First-principles data

crystal  symmetry  system  theory  remark  result
LuCu6Se8  Fm-3m  -  DFT-PBEsol  -  DOS near EF (about ±0.4 eV) 0.325 states/eV per atom; VRH shear modulus G 11.46 GPa; Hill Young's modulus EH 32.37 GPa; elastic stiffness c11 81.81 GPa; elastic stiffness c12 51.21 GPa; elastic stiffness c44 9.43 GPa
NbW3  Immm  -  DFT-r2SCAN  doubtful: the average over energy may be far from the value at the Fermi level itself, and can even change the other way  DOS near EF (about ±0.4 eV) 0.400 states/eV per atom
CaCo7O12  Im-3  -  DFT-PBEsol  not the ground state; doubtful  DOS near EF (about ±0.4 eV) 0.702 states/eV per atom; spin polarization around the Fermi energy -41.59 %; highest spin magnetic moment among all atomic sites 1.509 μ_B
NiPdSi  P4/nmm  -  mBEEF  -  DOS near EF (about ±0.4 eV) 0.172 states/eV per atom
ScNi2Zn  P4/mmm  neutral Zn-on-Ni antisite, 32-atom cell  OFR2  -  DOS near EF (about ±0.4 eV) 0.462 states/eV per atom
UPt2In  I4/mmm  -  OFR2  -  DOS near EF (about ±0.4 eV) 1.165 states/eV per atom; highest spin magnetic moment among all atomic sites 1.832 μ_B
Ta12RhAuSb2  Pmm2  -  MS-B86bl  -  DOS near EF (about ±0.4 eV) 0.809 states/eV per atom
BaPd4SnP2  P4/mmm  neutral Ba vacancy, 32-atom cell  DFT-HSE06  -  DOS near EF (about ±0.4 eV) 0.469 states/eV per atom
MnAu7  I4/mmm  -  DFT-PBEsol  -  DOS near EF (about ±0.4 eV) 0.412 states/eV per atom; highest spin magnetic moment among all atomic sites 4.224 μ_B
Mg4Ni2PdCu  C2/m  -  DFT-HSE06  -  DOS near EF (about ±0.4 eV) 0.360 states/eV per atom
Sc6PtAuIn4  I4/mmm  -  DFT (LDA)  -  DOS near EF (about ±0.4 eV) 0.821 states/eV per atom
La4Tl3  R-3  -  DFT-r2SCAN  -  DOS near EF (about ±0.4 eV) 1.016 states/eV per atom; VRH shear modulus G 8.98 GPa; Hill Young's modulus EH 24.97 GPa; elastic stiffness c11 65.23 GPa; elastic stiffness c12 37.24 GPa; elastic stiffness c13 28.85 GPa